First-principles data

Crystal & Symmetry & System & Theory & Remark & Result \\
\hline
Ca₃Al₃N₅ & P-1 & at 600 K & r²SCAN & - & lattice thermal conductivity (a) 3.4 W/(m K); lattice thermal conductivity (b) 2.8 W/(m K); lattice thermal conductivity (c) 3.3 W/(m K) \\
PbAlIO₆ & P312 & at 300 K & r²SCAN & - & lattice thermal conductivity 5.3 W/(m K); isotopically pure lattice thermal conductivity 5.3 W/(m K); lattice thermal conductivity in 100 nm grains 4.1 W/(m K); lattice thermal diffusivity 2.4 mm²/s; isochoric heat capacity 2.22 MJ/(m³ K); heat capacity weighted anharmonic linewidth percent of frequency 1.2 \\
TmP5 & P21/m & at 300 K & r²SCAN & - & lattice thermal conductivity 7.6 W/(m K); isotopically pure lattice thermal conductivity 7.6 W/(m K); lattice thermal conductivity in 100 nm grains 4.1 W/(m K); lattice thermal diffusivity 4.3 mm²/s; isochoric heat capacity 1.77 MJ/(m³ K); heat capacity weighted anharmonic linewidth percent of frequency 0.92 \\
Ag4SnP10 & R3m & at 600 K & r²SCAN & metallic, and in good metals electrons carry most of the heat; the lattice part leaves out scattering by electrons, so may be too high & lattice thermal conductivity 1.2 W/(m K); isotopically pure lattice thermal conductivity 1.2 W/(m K); lattice thermal conductivity in 100 nm grains 0.87 W/(m K); lattice thermal diffusivity 0.60 mm²/s; isochoric heat capacity 1.97 MJ/(m³ K); heat capacity weighted anharmonic linewidth percent of frequency 4.7 \\
Ba₂InOsO₆ & Fm-3m & at 300 K & r²SCAN & - & lattice thermal conductivity 6.2 W/(m K); isotopically pure lattice thermal conductivity 6.2 W/(m K); lattice thermal conductivity in 100 nm grains 4.7 W/(m K); lattice thermal diffusivity 2.5 mm²/s; isochoric heat capacity 2.46 MJ/(m³ K); heat capacity weighted anharmonic linewidth percent of frequency 2.3 \\
ordered GeTe₀.₂₅Se₀.₇₅ & R3m & at 300 K & r2SCAN+rVV10 & - & lattice thermal conductivity 2.2 W/(m K); isotopically pure lattice thermal conductivity 2.2 W/(m K); lattice thermal conductivity in 100 nm grains 1.9 W/(m K); lattice thermal diffusivity 1.3 mm²/s; isochoric heat capacity 1.65 MJ/(m³ K); heat capacity weighted anharmonic linewidth percent of frequency 2.8 \\
HgBeS2 & I-42d & at 300 K & r²SCAN & - & lattice thermal conductivity 2.1 W/(m K); isotopically pure lattice thermal conductivity 2.1 W/(m K); lattice thermal conductivity in 100 nm grains 1.5 W/(m K); lattice thermal diffusivity 1.1 mm²/s; isochoric heat capacity 1.83 MJ/(m³ K); heat capacity weighted anharmonic linewidth percent of frequency 3.0 \\
Ca₃NbN₃ & Cmcm & at 600 K & r²SCAN & - & lattice thermal conductivity (a) 2.7 W/(m K); lattice thermal conductivity (b) 3.2 W/(m K); lattice thermal conductivity (c) 3.6 W/(m K) \\
SrSb2O6 & P63/mcm & at 300 K & r²SCAN & - & lattice thermal conductivity 11 W/(m K); isotopically pure lattice thermal conductivity 11 W/(m K); lattice thermal conductivity in 100 nm grains 6.8 W/(m K); lattice thermal diffusivity 5.4 mm²/s; isochoric heat capacity 2.10 MJ/(m³ K); heat capacity weighted anharmonic linewidth percent of frequency 0.94 \\
Sr₃AgSbO₆ & R-3c & at 300 K & r²SCAN & - & lattice thermal conductivity (a) 2.1 W/(m K); lattice thermal conductivity (b) 2.1 W/(m K); lattice thermal conductivity (c) 3.0 W/(m K) \\
Mg₃MoN₄ & Pmn2₁ & at 300 K & r²SCAN & - & lattice thermal conductivity (a) 41 W/(m K); lattice thermal conductivity (b) 34 W/(m K); lattice thermal conductivity (c) 43 W/(m K) \\
Mg6Ge2Si & Immm & at 600 K & r²SCAN & - & lattice thermal conductivity 3.3 W/(m K); isotopically pure lattice thermal conductivity 3.4 W/(m K); lattice thermal conductivity in 100 nm grains 2.7 W/(m K); lattice thermal diffusivity 1.8 mm²/s; isochoric heat capacity 1.89 MJ/(m³ K); heat capacity weighted anharmonic linewidth percent of frequency 2.8 \\
Sr₂Cu₂US₅ & C2/m & at 300 K & r²SCAN & - & lattice thermal conductivity 1.9 W/(m K); isotopically pure lattice thermal conductivity 1.9 W/(m K); lattice thermal conductivity in 100 nm grains 1.4 W/(m K); lattice thermal diffusivity 1.1 mm²/s; isochoric heat capacity 1.78 MJ/(m³ K); heat capacity weighted anharmonic linewidth percent of frequency 3.1 \\
FeGa₂S₄ & I-42m & at 300 K & r²SCAN & - & lattice thermal conductivity (a) 17 W/(m K); lattice thermal conductivity (b) 17 W/(m K); lattice thermal conductivity (c) 15 W/(m K) \\
ScAlO3 perovskite & Pnma & at 300 K & r²SCAN & - & lattice thermal conductivity 12 W/(m K); isotopically pure lattice thermal conductivity 12 W/(m K); lattice thermal conductivity in 100 nm grains 7.8 W/(m K); lattice thermal diffusivity 3.8 mm²/s; isochoric heat capacity 3.11 MJ/(m³ K); heat capacity weighted anharmonic linewidth percent of frequency 1.2 \\
Ga2SeS2 & Imm2 & at 600 K & r²SCAN & - & lattice thermal conductivity (a) 7.4 W/(m K); lattice thermal conductivity (b) 3.7 W/(m K); lattice thermal conductivity (c) 2.9 W/(m K) \\